PdCu<sub>5</sub>Al<sub>2</sub> (space group Pbam)
functional: r2SCAN
plasma frequency: 6.92 eV
rms Fermi velocity: 8.33 ×10⁵ m/s
resistivity times mean free path: 9.00 ×10⁻¹⁶ Ω m²
lowest plasma frequency: 6.58 eV
highest plasma frequency: 7.18 eV
resistivity times mean free path along best axis: 8.58 ×10⁻¹⁶ Ω m²

Ca<sub>3</sub>Mg<sub>4</sub>Ag<sub>4</sub> (space group Immm)
functional: r2SCAN
plasma frequency: 4.55 eV
rms Fermi velocity: 6.51 ×10⁵ m/s
resistivity times mean free path: 16.7 ×10⁻¹⁶ Ω m²
lowest plasma frequency: 4.09 eV
highest plasma frequency: 5.00 eV
resistivity times mean free path along best axis: 14.8 ×10⁻¹⁶ Ω m²

Ta2V (space group Cmcm)
functional: r2SCAN
plasma frequency: 2.60 eV
rms Fermi velocity: 2.93 ×10⁵ m/s
resistivity times mean free path: 23.2 ×10⁻¹⁶ Ω m²
lowest plasma frequency: 1.91 eV
highest plasma frequency: 2.98 eV
resistivity times mean free path along best axis: 19.4 ×10⁻¹⁶ Ω m²

telluronevskite (Bi<sub>3</sub>TeSe<sub>2</sub>) (space group P-3m1)
functional: r²SCAN+rVV10
plasma frequency: 0.37 eV
rms Fermi velocity: 1.92 ×10⁵ m/s
resistivity times mean free path: 805 ×10⁻¹⁶ Ω m²
lowest plasma frequency: 0.18 eV
highest plasma frequency: 0.44 eV
resistivity times mean free path along best axis: 589 ×10⁻¹⁶ Ω m²

Sr<sub>2</sub>Ag (space group C2/m)
functional: r2SCAN
plasma frequency: 3.25 eV
rms Fermi velocity: 4.56 ×10⁵ m/s
resistivity times mean free path: 23.3 ×10⁻¹⁶ Ω m²
lowest plasma frequency: 2.87 eV
highest plasma frequency: 3.85 eV
resistivity times mean free path along best axis: 17.6 ×10⁻¹⁶ Ω m²

Zr2Pt9In (space group P4/mmm)
functional: r2SCAN
plasma frequency: 2.78 eV
rms Fermi velocity: 3.75 ×10⁵ m/s
resistivity times mean free path: 26.6 ×10⁻¹⁶ Ω m²
lowest plasma frequency: 2.48 eV
highest plasma frequency: 2.92 eV
resistivity times mean free path along best axis: 24.6 ×10⁻¹⁶ Ω m²

MgPt (space group P4/mmm)
functional: r2SCAN
plasma frequency: 7.40 eV
rms Fermi velocity: 13.0 ×10⁵ m/s
resistivity times mean free path: 11.9 ×10⁻¹⁶ Ω m²
lowest plasma frequency: 7.01 eV
highest plasma frequency: 8.14 eV
resistivity times mean free path along best axis: 9.47 ×10⁻¹⁶ Ω m²

La2Au2Sn (space group P4/mbm)
functional: r2SCAN
plasma frequency: 3.84 eV
rms Fermi velocity: 5.48 ×10⁵ m/s
resistivity times mean free path: 18.9 ×10⁻¹⁶ Ω m²
lowest plasma frequency: 3.29 eV
highest plasma frequency: 4.74 eV
resistivity times mean free path along best axis: 12.4 ×10⁻¹⁶ Ω m²

Sc4Rh2InGa (space group R-3m)
functional: r2SCAN
plasma frequency: 4.76 eV
rms Fermi velocity: 5.64 ×10⁵ m/s
resistivity times mean free path: 12.5 ×10⁻¹⁶ Ω m²
lowest plasma frequency: 4.75 eV
highest plasma frequency: 4.77 eV
resistivity times mean free path along best axis: 12.5 ×10⁻¹⁶ Ω m²

Ca2InBiAs (space group P21/m)
functional: r²SCAN+rVV10
plasma frequency: 4.13 eV
rms Fermi velocity: 10.4 ×10⁵ m/s
resistivity times mean free path: 31.1 ×10⁻¹⁶ Ω m²
lowest plasma frequency: 0.62 eV
highest plasma frequency: 5.31 eV
resistivity times mean free path along best axis: 19.0 ×10⁻¹⁶ Ω m²

BiP (space group C2/m)
functional: r²SCAN+rVV10
plasma frequency: 5.62 eV
rms Fermi velocity: 10.5 ×10⁵ m/s
resistivity times mean free path: 17.4 ×10⁻¹⁶ Ω m²
lowest plasma frequency: 3.60 eV
highest plasma frequency: 6.92 eV
resistivity times mean free path along best axis: 13.2 ×10⁻¹⁶ Ω m²

TiMnAl<sub>2</sub> (space group Cmcm)
functional: r2SCAN
plasma frequency: 2.89 eV
rms Fermi velocity: 3.95 ×10⁵ m/s
resistivity times mean free path: 26.2 ×10⁻¹⁶ Ω m²
lowest plasma frequency: 1.96 eV
highest plasma frequency: 3.44 eV
resistivity times mean free path along best axis: 19.1 ×10⁻¹⁶ Ω m²

TiSn<sub>2</sub> (space group I4/mcm)
functional: r2SCAN
plasma frequency: 4.57 eV
rms Fermi velocity: 7.62 ×10⁵ m/s
resistivity times mean free path: 18.9 ×10⁻¹⁶ Ω m²
lowest plasma frequency: 4.50 eV
highest plasma frequency: 4.61 eV
resistivity times mean free path along best axis: 18.1 ×10⁻¹⁶ Ω m²

Y<sub>5</sub>Ir<sub>4</sub>Si<sub>14</sub> (space group P2<sub>1</sub>/c)
functional: r2SCAN
plasma frequency: 1.71 eV
rms Fermi velocity: 2.31 ×10⁵ m/s
resistivity times mean free path: 43.7 ×10⁻¹⁶ Ω m²
lowest plasma frequency: 1.46 eV
highest plasma frequency: 1.90 eV
resistivity times mean free path along best axis: 37.9 ×10⁻¹⁶ Ω m²

MgRh<sub>2</sub>Pt<sub>8</sub> (space group C2/m)
functional: r2SCAN
plasma frequency: 3.73 eV
rms Fermi velocity: 2.53 ×10⁵ m/s
resistivity times mean free path: 10.2 ×10⁻¹⁶ Ω m²
lowest plasma frequency: 3.36 eV
highest plasma frequency: 4.22 eV
resistivity times mean free path along best axis: 8.01 ×10⁻¹⁶ Ω m²

Sr2Ca3Ag4 (space group P21/c)
functional: r2SCAN
plasma frequency: 2.81 eV
rms Fermi velocity: 4.00 ×10⁵ m/s
resistivity times mean free path: 26.4 ×10⁻¹⁶ Ω m²
lowest plasma frequency: 2.59 eV
highest plasma frequency: 3.00 eV
resistivity times mean free path along best axis: 23.6 ×10⁻¹⁶ Ω m²

Hf<sub>3</sub>V<sub>8</sub>Mo (space group R3m)
functional: r2SCAN
plasma frequency: 2.47 eV
rms Fermi velocity: 1.66 ×10⁵ m/s
resistivity times mean free path: 16.0 ×10⁻¹⁶ Ω m²
lowest plasma frequency: 2.21 eV
highest plasma frequency: 2.60 eV
resistivity times mean free path along best axis: 15.0 ×10⁻¹⁶ Ω m²

rhombohedral Cr2Se3 (space group R-3)
functional: r2SCAN
plasma frequency: 0.57 eV
rms Fermi velocity: 2.91 ×10⁵ m/s
resistivity times mean free path: 480 ×10⁻¹⁶ Ω m²
lowest plasma frequency: 0.38 eV
highest plasma frequency: 0.83 eV
resistivity times mean free path along best axis: 243 ×10⁻¹⁶ Ω m²

La<sub>5</sub>ZnSe<sub>4</sub> (space group I4/m)
functional: r²SCAN+rVV10
plasma frequency: 2.20 eV
rms Fermi velocity: 3.29 ×10⁵ m/s
resistivity times mean free path: 37.1 ×10⁻¹⁶ Ω m²
lowest plasma frequency: 2.10 eV
highest plasma frequency: 2.25 eV
resistivity times mean free path along best axis: 34.4 ×10⁻¹⁶ Ω m²

Nb<sub>2</sub>FeB<sub>2</sub> (space group Cmmm)
functional: r2SCAN
plasma frequency: 3.28 eV
rms Fermi velocity: 3.80 ×10⁵ m/s
resistivity times mean free path: 20.4 ×10⁻¹⁶ Ω m²
lowest plasma frequency: 2.94 eV
highest plasma frequency: 3.49 eV
resistivity times mean free path along best axis: 17.2 ×10⁻¹⁶ Ω m²

Zr<sub>2</sub>Zn<sub>3</sub>Al (space group P6<sub>3</sub>/mmc)
functional: r2SCAN
plasma frequency: 1.88 eV
rms Fermi velocity: 2.64 ×10⁵ m/s
resistivity times mean free path: 39.0 ×10⁻¹⁶ Ω m²
lowest plasma frequency: 1.74 eV
highest plasma frequency: 2.13 eV
resistivity times mean free path along best axis: 30.1 ×10⁻¹⁶ Ω m²

Ni<sub>9</sub>Si<sub>4</sub>B<sub>2</sub> (space group I-42m)
functional: r2SCAN
plasma frequency: 3.00 eV
rms Fermi velocity: 3.31 ×10⁵ m/s
resistivity times mean free path: 19.2 ×10⁻¹⁶ Ω m²
lowest plasma frequency: 2.05 eV
highest plasma frequency: 4.32 eV
resistivity times mean free path along best axis: 9.76 ×10⁻¹⁶ Ω m²

Y<sub>2</sub>Ga<sub>7</sub> (space group P-3m1)
functional: r2SCAN
plasma frequency: 4.78 eV
rms Fermi velocity: 7.53 ×10⁵ m/s
resistivity times mean free path: 17.7 ×10⁻¹⁶ Ω m²
lowest plasma frequency: 4.08 eV
highest plasma frequency: 5.10 eV
resistivity times mean free path along best axis: 15.3 ×10⁻¹⁶ Ω m²

V6AuGe (space group Pm-3)
functional: r2SCAN
plasma frequency: 1.85 eV
rms Fermi velocity: 1.25 ×10⁵ m/s
resistivity times mean free path: 19.2 ×10⁻¹⁶ Ω m²

Ba<sub>2</sub>Pd<sub>3</sub>ZnSn<sub>4</sub> (space group P-4m2)
functional: r2SCAN
plasma frequency: 4.38 eV
rms Fermi velocity: 6.16 ×10⁵ m/s
resistivity times mean free path: 16.4 ×10⁻¹⁶ Ω m²
lowest plasma frequency: 3.10 eV
highest plasma frequency: 4.90 eV
resistivity times mean free path along best axis: 13.2 ×10⁻¹⁶ Ω m²

Hf<sub>6</sub>PdSn<sub>2</sub> (space group P-62m)
functional: r2SCAN
plasma frequency: 4.08 eV
rms Fermi velocity: 4.71 ×10⁵ m/s
resistivity times mean free path: 14.1 ×10⁻¹⁶ Ω m²
lowest plasma frequency: 1.96 eV
highest plasma frequency: 6.51 eV
resistivity times mean free path along best axis: 5.72 ×10⁻¹⁶ Ω m²

Sr<sub>2</sub>GaSnAs (space group P2<sub>1</sub>/m)
functional: r²SCAN+rVV10
plasma frequency: 0.46 eV
rms Fermi velocity: 2.76 ×10⁵ m/s
resistivity times mean free path: 737 ×10⁻¹⁶ Ω m²
lowest plasma frequency: 0.25 eV
highest plasma frequency: 0.69 eV
resistivity times mean free path along best axis: 391 ×10⁻¹⁶ Ω m²

ZrCrAs2 (space group P-3m1)
functional: r2SCAN
plasma frequency: 3.05 eV
rms Fermi velocity: 4.20 ×10⁵ m/s
resistivity times mean free path: 23.5 ×10⁻¹⁶ Ω m²
lowest plasma frequency: 2.13 eV
highest plasma frequency: 3.42 eV
resistivity times mean free path along best axis: 18.1 ×10⁻¹⁶ Ω m²

V<sub>2</sub>Ru<sub>5</sub>Ge (space group Pbam)
functional: r2SCAN
plasma frequency: 2.81 eV
rms Fermi velocity: 2.75 ×10⁵ m/s
resistivity times mean free path: 18.7 ×10⁻¹⁶ Ω m²
lowest plasma frequency: 2.26 eV
highest plasma frequency: 3.25 eV
resistivity times mean free path along best axis: 13.6 ×10⁻¹⁶ Ω m²

Zr<sub>5</sub>Fe<sub>4</sub>Ir (space group P4/mmm)
functional: r2SCAN
plasma frequency: 3.98 eV
rms Fermi velocity: 3.75 ×10⁵ m/s
resistivity times mean free path: 13.3 ×10⁻¹⁶ Ω m²
lowest plasma frequency: 2.12 eV
highest plasma frequency: 4.64 eV
resistivity times mean free path along best axis: 9.97 ×10⁻¹⁶ Ω m²

Ti<sub>4</sub>RhC<sub>2</sub>S (space group P-6m2)
functional: r2SCAN
plasma frequency: 3.12 eV
rms Fermi velocity: 4.25 ×10⁵ m/s
resistivity times mean free path: 23.7 ×10⁻¹⁶ Ω m²
lowest plasma frequency: 1.90 eV
highest plasma frequency: 3.57 eV
resistivity times mean free path along best axis: 18.3 ×10⁻¹⁶ Ω m²

La<sub>2</sub>RuAu (space group Amm2)
functional: r2SCAN
plasma frequency: 3.54 eV
rms Fermi velocity: 5.08 ×10⁵ m/s
resistivity times mean free path: 20.6 ×10⁻¹⁶ Ω m²
lowest plasma frequency: 3.49 eV
highest plasma frequency: 3.57 eV
resistivity times mean free path along best axis: 19.4 ×10⁻¹⁶ Ω m²